monoclinic Al₄AsPSb₂ (P2/m, no. 10) was studied in PET-MAD-S 1.6 (machine-learned potential), where its unit cell volume equals 162.0 Å³ and its number of formula units Z equals 1. Within r²SCAN, Hf3VMn8 (P3m1) is found to have a unit cell volume (Z = 1) of 185.2 Å³. Within LDA, tetragonal IrPt₂Sn (P4/mmm, no. 123) is found to have a unit cell volume of 62.27 Å³ and a number of formula units Z of 1. Within r²SCAN, orthorhombic W₂Re₄Ir (Cmcm, no. 63) is found to have a unit-cell volume (Z = 4) of 419.2 Å³. Within r²SCAN, tetragonal Ag₄Zn₅ (I4/mmm, no. 139) is found to have a unit-cell volume (Z = 2) of 278.0 Å³. tetragonal MgCu₂TiTe₄ (I4̄2m, no. 121) was studied in HSE06, where its volume of the unit cell (16 atoms) equals 462.0 Å³. Ag2ZnPbS4 (I-4) was studied in SOGGA, where its volume of the conventional unit cell equals 362.9 Å³ and its number of formula units Z equals 2. Within r²SCAN, orthorhombic Cu₂SCl (Pmn2₁, no. 31) is found to have a conventional cell volume of 149.8 Å³ and a number of atoms in the cell of 8. Within GGA-PBEsol, trigonal MnZnSe₂ (P3m1, no. 156) is found to have a unit-cell volume (4 atoms) of 93.96 Å³. W2Ni3As (P63/mmc) was studied in r²SCAN, where its cell volume V (Z = 2) equals 148.6 Å³. Within SevenNet-l3i5 (machine-learned potential), trigonal Hf₂TiSiC₄ (P3m1, no. 156) is found to have a conventional cell volume (Z = 1) of 110.6 Å³ and a volume per atom of 13.82 Å³. Within GGA-PBEsol, stannite copper zinc germanium selenide (I4̄2m, no. 121) is found to have a unit-cell volume (Z = 2) of 343.3 Å³. Within GGA-PBEsol, rhombohedral TaWC₂ (R3̄m, no. 166) is found to have a cell volume V (hexagonal axes) of 127.2 Å³, a number of atoms in the cell of 12 and a volume per atom of 10.60 Å³. orthorhombic Sr₂SnS₄ (Ama2, no. 40) was studied in GGA-PBEsol, where its unit cell volume (Z = 4) equals 734.7 Å³. In2AlTeSe2 (Cm) was studied in r2SCAN+D3(BJ), where its unit cell volume equals 721.0 Å³ and its number of formula units Z equals 4. Al2PAs (P3m1) was studied in GGA-PBEsol, where its cell volume equals 86.61 Å³ and its number of formula units Z equals 1. hawleyite (cadmium sulfide) was studied in PET-OMat-S (machine-learned potential), where its conventional cell volume equals 209.2 Å³ and its number of atoms in the cell equals 8. Within revPBE, SnS2 (Fdd2) is found to have a conventional cell volume (24 atoms) of 803.8 Å³ and a volume per atom of 33.49 Å³. Within GGA-PBE, CsMnI3 (P63/mmc) is found to have a conventional cell volume (Z = 2) of 422.6 Å³. Within LDA, tetragonal Ir₄NiAu (P4/mmm, no. 123) is found to have a cell volume V of 83.01 Å³, a number of formula units Z of 1 and a volume per atom of 13.83 Å³. Within HSE06, cubic Zn₈Se₇S (F4̄3m, no. 216) is found to have a unit cell volume of 1455 Å³ and a number of formula units Z of 4. trigonal NbW₂S₂Se₄ (P3m1, no. 156) was studied in BEEF-vdW, where its unit cell volume equals 200.3 Å³ and its number of formula units Z equals 1. tetragonal Y₂ScZn (P4mm, no. 99) was studied in PET-OMat-S (machine-learned potential), where its unit cell volume (4 atoms) equals 103.3 Å³. LiI·2H2O (P-1) was studied in r2SCAN+rVV10, where its cell volume V equals 202.7 Å³ and its number of atoms in the cell equals 16. Within r²SCAN, MgGe2 (R-3m) is found to have a volume of the unit cell (hexagonal axes, 9 atoms) of 186.8 Å³. Within GGA-PBEsol, B1 vanadium carbide is found to have a unit-cell volume of 69.90 Å³ and a number of atoms in the cell of 8. rhombohedral Sm₂Co₁₅Ga₂ (R3̄m, no. 166) was studied in GGA-PBE, where its unit-cell volume (hexagonal axes) equals 750.1 Å³ and its number of formula units Z equals 3. wurtzite beryllium selenide was studied in r²SCAN, where its volume of the unit cell equals 69.07 Å³, its number of atoms in the cell equals 4 and its volume per atom equals 17.27 Å³. anatase-type zirconia (I4₁/amd, no. 141) was studied in rigid-ion Morse (force field), where its cell volume V (12 atoms) equals 171.0 Å³. orthorhombic InSbSe₃ (Pnma, no. 62) was studied in r2SCAN+rVV10, where its volume of the unit cell (20 atoms) equals 542.0 Å³. Within GGA-PBE, rhombohedral LaIr₃ (R3̄m, no. 166) is found to have a unit cell volume (hexagonal axes) of 676.4 Å³ and a number of formula units Z of 9. Within GGA-PBE, monoclinic Y₂AlVO₇ (Cm, no. 8) is found to have a unit cell volume of 316.9 Å³ and a number of formula units Z of 2.